| formula | symmetry | functional | V/N [Å3/atom] |
|---|---|---|---|
| Na4SrLa3Ta2V6O24 | P1 | DFT-r2SCAN | 11.5 |